Simulation summary

Bi5Ga4O11 in Pmc21 / r2SCAN+rVV10 / total magnetic moment: 0.00 μB/formula unit
Al5Co2Ni2Pt in R3m, rhombohedral / DFT (PBEsol) (remark: doubtful; another spin order may be lower) / total magnetic moment: 0.73 μB per formula unit
Tl2GeSe3 in P-1 / r2SCAN+rVV10 / magnetic moment per formula unit: 0.00 μB
LuP2Tc4 in Cmmm, orthorhombic / DFT (r2SCAN) / net moment per formula unit: 0.00 μB
BaBiCuLaO5 in P4mm, tetragonal / r2SCAN+U / net moment: 0.00 μB/formula unit
Ca3Mg2P8 in C2/m / r2SCAN+rVV10 / net magnetic moment: 0.00 μB/formula unit
Se2Te2VW in P3m1, trigonal / DFT (PBE) (remark: another spin order may be lower) / magnetic moment: 0.87 μB/formula unit
Li2Si(CN2)3 in R-3c / r2SCANh / net magnetic moment: 0.00 μB/formula unit
Co5Fe4 in I4/mmm, tetragonal / DFT (r2SCAN) / magnetic moment: 20.69 μB per formula unit
MnZn12 in Im-3, cubic / DFT (r2SCAN) (remark: another spin order may be lower) / total moment μ_tot: 3.50 μB per formula unit
AsFeMn in F-43m, cubic / PBEsol+SOC / magnetic moment: 2.00 μB/formula unit
lanthanum oxytelluride in P-3m1, trigonal / r2SCAN+rVV10 / magnetic moment per formula unit: 0.00 μB
AlNi2Pd in P4/mmm, tetragonal / LDA (VWN) (remark: another spin order may be lower) / total spin moment: 0.52 μB/formula unit
MgPb7Sn24Te32 in R3m, rhombohedral / HSEsol / total magnetic moment: 0.00 μB per formula unit
GeWO4 in P213 / DFT (r2SCAN) / magnetic moment: 0.00 μB/formula unit
Ga16Hf6Ni7 in Fm-3m, cubic / DFT (r2SCAN) / net moment per formula unit: 0.00 μB
Al3Fe4 in I4/mmm, tetragonal / DFT (PBEsol) (remark: other calculations of this phase find no net moment) / magnetic moment: 7.48 μB/formula unit
Co6GaInSc4 in P-3m1, trigonal / SOGGA (remark: doubtful; another spin order may be lower) / net magnetisation per formula unit: 1.60 μB
As4GaInMn3 in P3m1, trigonal / r2SCAN+rVV10 / magnetic moment per formula unit: 0.00 μB
EuSi3 in P4/mmm, tetragonal / optB88-vdW+U / net moment per formula unit: 0.00 μB
PtSnTe in P213 / DFT (r2SCAN) / total spin moment: 0.00 μB/formula unit
NaNi8Si2Sr5Zn2 in P-3m1, trigonal / r2SCAN+rVV10 / magnetic moment: 0.00 μB/formula unit
BePRu in F-43m, cubic / DFT (r2SCAN) / total spin moment: 0.00 μB per formula unit
defect chalcopyrite mercury indium selenide / DFT (r2SCAN) / total moment μ_tot: 0.00 μB per formula unit
BiInSe3 in R3m, rhombohedral / optB86b-vdW / total spin moment: 0.00 μB per formula unit
Cu2LaLiO4 in P4_2/mmc, tetragonal / DFT (r2SCAN) / magnetic moment: 0.00 μB/formula unit
Ba4Pt in P2/m, monoclinic / DFT (r2SCAN) (remark: the magnetic order is undecided) / total magnetic moment: 0.4 μB per formula unit
Co3Ni in Pm-3m, cubic / DFT (PBEsol) / total spin moment: 5.55 μB per formula unit
Ca3Bi2Ge3O12 in Ia-3d / DFT (r2SCAN) / net magnetisation per formula unit: 0.00 μB
barium manganese trioxide in P6_3mc, hexagonal / PBE+U (remark: in its own antiferromagnetic order) / total magnetic moment: 0.00 μB per formula unit
Bi2PaRb2S6 in C2/m, monoclinic / r2SCAN+rVV10 / magnetic moment: 1.00 μB/formula unit
PtV2SnS8 in P2/m / HSE06+D3(BJ) (remark: another spin order may be lower) / net moment: 2.08 μB/formula unit